Computed values

## K2TeOF4 (Cmcm)
r2SCAN+rVV10 results
net magnetic moment: 0.00 μB/formula unit

## Cu6PtCo (P-6m2)
rMS-RPBEl results
remark: another spin order may be lower
net magnetic moment: 1.79 μB/formula unit

## Ti6Hg3N4 (P63/mmc)
DFT-PBEsol results
net magnetic moment: 0.00 μB/formula unit

## Pt8Co (I4/mmm)
HSE03 results
net magnetic moment: 4.65 μB/formula unit

## GeVTe3 (R-3)
r2SCAN+rVV10 results
net magnetic moment: 0.00 μB/formula unit

## NbV5Ge2C (Amm2)
DFT-r2SCAN results
net magnetic moment: 0.74 μB/formula unit

## Ba3Ru2O7 (I4/mmm)
optB88-vdW results
net magnetic moment: 3.96 μB/formula unit

## TiCs2S3 (Cmcm)
HSEsol results
net magnetic moment: 0.00 μB/formula unit

## CoNiSeS3 (P21)
DFT-r2SCAN results
net magnetic moment: 1.00 μB/formula unit

## CoPd2Pt2 (I4/mmm)
DFT-r2SCAN results
net magnetic moment: 3.33 μB/formula unit

## LaTl3O6 (P21/m)
DFT-r2SCAN results
net magnetic moment: 0.00 μB/formula unit

## Zn2Pt3Fe (P4/mmm)
DFT-PBEsol results
net magnetic moment: 3.59 μB/formula unit

## Ag2TeCl6 (P-31m)
r2SCAN+rVV10 results
net magnetic moment: 0.00 μB/formula unit

## Re6Ba4O19 (I23)
DFT-r2SCAN results
net magnetic moment: 0.00 μB/formula unit

## LiPtIn2 (Fm-3m)
DFT-r2SCAN results
net magnetic moment: 0.00 μB/formula unit

## NbMnO4 (P-1)
r2SCAN+U results
net magnetic moment: 0.00 μB/formula unit

## Nb3LiTe6 (P-3m1)
r2SCAN+D4 results
net magnetic moment: 0.00 μB/formula unit

## Ta2BiBaN5 (Amm2)
DFT-r2SCAN results
net magnetic moment: 0.00 μB/formula unit

## NiTl2Br5 (I4mm)
PBE0 results
net magnetic moment: 1.00 μB/formula unit

## Ir2SrGeAs (I4mm)
DFT-r2SCAN results
net magnetic moment: 0.00 μB/formula unit

## VMoO5F (Pm)
r2SCAN+rVV10 results
net magnetic moment: 0.00 μB/formula unit

## CrMoS4Cl (P4/nmm)
r2SCAN+rVV10 results
net magnetic moment: 0.00 μB/formula unit

## NbCuI6 (P-1)
r2SCAN+rVV10 results
net magnetic moment: 0.00 μB/formula unit

## InTi4N (Cmcm)
DFT-r2SCAN results
net magnetic moment: 0.28 μB/formula unit